Lu3(SeO3)4F [P63], at 600 K
functional: r2SCAN
frequency ω at which the normalized cumulative κ$_{L}$ of 100 nm grains reaches 50%: 41 cm-1
frequency ω at which the normalized cumulative κ$_{L}$ of 100 nm grains reaches 90%: 152 cm-1

NaSrGaP$_{2}$ [C2/m]
functional: r2SCAN+rVV10 shifted to the HSE06 gap
refractive index extrapolated to infinite wavelength: 2.81
electronic contribution to the dielectric constant: 7.92
index of refraction at 589 nm: 3.17
birefringence in the long-wavelength limit: 0.161
birefringence at 589 nm: 0.168
photon energy at which the direct absorption coefficient reaches 1 μm⁻¹: 1.37 eV